DFT results

[DFT-r2SCAN] germanium disulfide in I-42d, #122, T = 300 K: frequency at 50% cumulative lattice thermal conductivity = 53 cm-1, frequency at 90% cumulative lattice thermal conductivity = 129 cm-1
[DFT-r2SCAN] SrFe2AsP in I4mm, #107: strontium electric field gradient (V_zz) = -2.03 ×10²¹ V/m², electric field gradient asymmetry η at the strontium nucleus = 0.45, absolute value of eQV_zz/h at the strontium nucleus = 15.0 MHz, highest nuclear quadrupole resonance frequency of strontium = 2.45 MHz, iron electric field gradient (V_zz) = 2.78 ×10²¹ V/m², electric field gradient asymmetry η at the iron nucleus = 0.95
[HLE17] Hg2Zn3SSe4 in R3m, #160: computed minimum direct energy gap = 0.787 eV
[DFT-r2SCAN] Ca4PtSn3 in Pmm2, #25: unscreened free-electron (Drude) plasma energy = 3.07 eV, minimum Drude plasma frequency over polarization directions = 1.49 eV, lowest bulk plasmon energy = 11.54 eV, fraction of incident sunlight absorbed by an opaque specimen = 55 %, visible light transmittance of a 10 nm film = 32 %, spectral extent of optical hyperbolicity = 0.21 eV
[r²SCAN+rVV10] In2Se2S in C2/m, #12, T = 600 K: κ_L,b = 1.9 W/mK
[DFT-r2SCAN] CaScAlSiO6 in C2, #5 (remark: signs depend on the cell's orientation): electro-optic tensor element r41 = 0.06 pm/V, electro-optic tensor element r12 = 0.00 pm/V
[r²SCAN+rVV10] Fm-3m Pb(111) on Pmc21 AlGaN2(010) [wurtzite (10-10)] (remark: this method failed a lab check: work of separation): W_sep = 1.18 J m⁻²
[r²SCAN+rVV10] praseodymium oxysulfide in I4/mmm, #139: density = 6.02 g cm⁻³, energy relative to competing phases = 115 meV/atom [observed: Pr2O2S (P-3m1): density 6.21 g/cm³ (293 K)]
[DFT-r2SCAN] BaAg2GaF8 in P-1, #2: minimum Ga–F interatomic distance = 1.89 Å, minimum Ag–F interatomic distance = 2.18 Å, minimum Ba–F interatomic distance = 2.61 Å
[PET-MAD-S 1.6 (machine-learned potential)] TaVO5 in P-1, #2: lowest ω_opt(Γ) (< 0 if imaginary) = 56.51 cm-1
[r²SCAN+rVV10] TlHgBr2F in P21/m: m_e* = 0.86 m_e
[DFT-HSE06] Mg2Cd3S3Te2 in R3m, +1.6% uniaxial strain along [11-20]: cell volume per atom = 28.4 A^3/atom
[HSE06+D3] KAlTe2 in I-42d, #122: net magnetization = 0.00 μB/atom
[SevenNet-l3i5 (machine-learned potential)] Cd2In3MnS8 in R-3m, #166: elastic constant C44 = 12.71 GPa, Hill-averaged Poisson ratio = 0.384, polycrystalline longitudinal sound velocity = 4.280 km/s, isotropic aggregate V_S = 1.857 km/s, Debye temperature Θ_D from the average sound velocity = 219.6 K
[r²SCAN with spin–orbit coupling] Ca2Ag3TaO6 in C2/m, #12, holes: (PF/τ)_max (300 K) = 44 ×10¹⁰ W/(m K² s), (PF/τ)_max (600 K) = 64 ×10¹⁰ W/(m K² s), (PF/τ)_max (900 K) = 70 ×10¹⁰ W/(m K² s)
[DFT-r2SCAN] Tm2Au in Pnma, #62: shear elastic modulus = 29.3 GPa, E-modulus = 77.7 GPa, Poisson ratio = 0.33, density = 12 g cm⁻³, bulk modulus B = 74.6 GPa, universal elastic anisotropy (A_U) = 0.67
[r²SCAN with HSE06 band edges] HfPt on amorphous ZrO2 (remark: a learned potential made the glass; doubtful): E_F − E_v at the interface = 4.162 eV
[r²SCAN+rVV10] C2H2ClN3 in Pca2_1, #29: number of 2p electrons per carbon atom in filled states = 2.3, mean energy of the filled carbon 2p states measured from the valence band edge = -4.92 eV, number of 1s electrons per hydrogen atom in filled states = 0.6, mean energy of the filled hydrogen 1s states measured from the valence band edge = -7.03 eV, number of 2p electrons per nitrogen atom in filled states = 3.5, mean energy of the filled nitrogen 2p states measured from the valence band edge = -4.05 eV
[DFT-r2SCAN] CrMn3Co4 in I4/mmm, #139: Cr atomic magnetic moment μ(Cr) = -2.45 Bohr magnetons, Co atomic magnetic moment μ(Co) = 1.55 Bohr magnetons
[DFT-r2SCAN] Sc5Si3 in I4/mcm: mean Bader charge on scandium atoms = 1.33 e, mean Bader charge on silicon atoms = -2.22 e
[DFT-r2SCAN] magnesium germanium arsenide in I-42d, #122: m_e* = 0.10 m_e
[DFT-r2SCAN] Ca3RuO6 in R-3, (10-11) surface, ending in CaO over O: work function = 4.32 eV
[DFT-r2SCAN] Cu2ZnSiSe2S2 in Fmm2: electron–LO-phonon coupling constant α_e = 0.294, polaron binding energy for electrons = 10 meV, polaron mass for electrons = 0.20 m_e, Frohlich coupling strength for holes = 0.566, binding energy of the hole polaron = 19 meV
[DFT-r2SCAN] CuBe in Pm-3m, #221: minimum Cu–Be interatomic distance = 2.31 Å